| compound | symmetry | functional | remark | result |
|---|---|---|---|---|
| Cs$_{2}$PoBr$_{2}$Cl$_{4}$ | I4/mmm | PBEsol | - | unit-cell volume (Z = 2) 610.4 Å³ |
| ScCd2In3 | P-3m1 | r²SCAN | - | unit-cell volume 539.3 Å³; number of atoms in the cell 24; volume per atom 22.47 Å³ |
| intermetallic Ni$_{3}$In$_{2}$Bi | P6/mmm | r²SCAN | - | unit cell volume (6 atoms) 106.1 Å³ |
| MoGeC$_{2}$ | P3m1 | r²SCAN | - | unit cell volume (8 atoms) 99.20 Å³ |
| cubic perovskite BaFeO$_{3}$ | - | PBEsol | - | conventional cell volume (5 atoms) 59.22 Å³ |
| CsAuHfSe$_{2}$S | Cmcm | r²SCAN+rVV10 | - | unit-cell volume 626.9 Å³; number of formula units Z 4 |
| intermetallic Ag$_{4}$Al | I4/m | r²SCAN | - | volume of the unit cell 167.8 Å³; number of atoms in the cell 10 |
| MgCu2-type SrAl$_{2}$ | Fd$\bar{3}$m | PBE | - | cell volume V (Z = 8) 569.0 Å³; volume per atom 23.71 Å³ |
| AtIBr$_{2}$ | Cmc2$_{1}$ | PET-MAD-S 1.6+D3(BJ) (machine-learned potential) | doubtful: it relaxed to a cell whose proportions differ from the given one's by over 8% | unit cell volume 664.5 Å³; number of formula units Z 4 |
| zirconium nitride Zr$_{3}$N | Im$\bar{3}$ | r²SCAN | - | unit cell volume (32 atoms) 602.2 Å³ |
| Nd$_{3}$Ga$_{3}$Ge$_{2}$O$_{10}$S$_{3}$ | P$\bar{6}$2c | r²SCAN+D3 | - | unit cell volume (42 atoms) 637.6 Å³; volume per atom 15.18 Å³ |
| lanthanum titanium oxide La$_{2}$Ti$_{5}$O$_{13}$ | C2 | r²SCAN | - | unit cell volume 1890 Å³; number of atoms in the cell 160; volume per atom 11.81 Å³ |
| intermetallic PtAu | Pm$\bar{3}$m | PBEsol | - | cell volume V 32.16 Å³; number of formula units Z 1 |
| MgRhZn2 | I4/mmm | r²SCAN | - | unit cell volume (8 atoms) 114.0 Å³ |
| intermetallic TaMo$_{2}$W$_{6}$ | Imm2 | r²SCAN | - | unit cell volume (18 atoms) 289.7 Å³ |
| Te$_{4}$AsP$_{3}$Cl$_{4}$ | P3m1 | PBEsol+D3 | doubtful: it relaxed to a cell whose proportions differ from the given one's by over 8% | cell volume V (Z = 1) 294.3 Å³ |
| ordered CaZr$_{0.5}$Ti$_{0.5}$O$_{3}$ | P4/mmm | SevenNet-l3i5 (machine-learned potential) | - | cell volume (10 atoms) 131.8 Å³ |
| BaSrLaTaO$_{6}$ | Cm | WC | - | conventional cell volume (Z = 2) 309.7 Å³ |
| CsAuZnTeSe | C2/m | r²SCAN | - | conventional cell volume (20 atoms) 649.3 Å³ |
| lithium peroxide | Fm$\bar{3}$m | LDA | - | volume of the conventional unit cell 62.60 Å³; number of atoms in the cell 8 |
| cubic perovskite cesium cadmium bromide | - | PET-OMat-S (machine-learned potential) | - | cell volume V (5 atoms) 177.6 Å³; volume per atom 35.53 Å³ |
| molybdenum titanium nitride MoTi$_{4}$N$_{5}$ | I4/mmm | HSE06 | - | cell volume V (20 atoms) 188.5 Å³ |
| Mn6Ge | C2/m | r²SCAN | - | cell volume (Z = 2) 198.9 Å³; volume per atom 14.21 Å³ |
| intermetallic PdCd$_{2}$Zn | Pmm2 | PET-MAD-S 1.6 (machine-learned potential) | - | unit-cell volume 69.06 Å³; number of atoms in the cell 4 |
| Hf$_{3}$NbSi$_{4}$As$_{4}$ | C2/m | r²SCAN | - | conventional cell volume 828.5 Å³; number of formula units Z 4 |
| barium silver sulfide BaAg$_{2}$S$_{2}$ | I4/mmm | HSE06 | - | unit-cell volume (Z = 2) 228.2 Å³; volume per atom 22.82 Å³ |
| LiBaP | P63/mmc | r²SCAN | - | conventional cell volume (6 atoms) 153.6 Å³ |
| GeSi$_{2}$Te$_{5}$ | P$\bar{3}$m1 | r²SCAN+rVV10 | - | conventional cell volume 233.4 Å³; number of atoms in the cell 8 |
| SmSF | P4/nmm | r²SCAN | - | unit cell volume 103.7 Å³; number of formula units Z 2 |
| lithium manganese oxide | Imma | PBE+U | - | unit cell volume (28 atoms) 295.7 Å³; volume per atom 10.56 Å³ |
| In3Te | R-3m | r²SCAN | - | cell volume (hexagonal axes, Z = 3) 354.2 Å³ |
| Sb$_{5}$As$_{3}$Se$_{12}$ | Pm | r²SCAN+D3(BJ) | - | unit cell volume 533.5 Å³; number of atoms in the cell 20 |